Computed values

Within r2SCAN+rVV10, RaSr₂As₂ [P-3m1] is found to have a heat of formation of -1.31 eV atom⁻¹.
YIrAl₄Ge₂ [R-3m] was studied in r²SCAN, where its heat of formation equals -0.69 eV atom⁻¹.